Computed values

[r2SCAN] cristobalite-type boron orthophosphate in I-4, window: 770 1250: position of the strongest Raman peak between 770 and 1250 cm⁻¹ = 1129 cm⁻¹, Raman scattering efficiency of the strongest peak in the 770–1250 cm⁻¹ range = 19.9 10⁻⁹ per cm and steradian, total Raman efficiency S_tot in the 770–1250 cm⁻¹ window without LO lines = 27.0 10⁻⁹ per cm and steradian, area of the most intense Raman band in the 770–1250 cm⁻¹ range as a percentage of the full-spectrum area = 19 %, highest Γ-point phonon frequency without LO–TO splitting = 1129 cm⁻¹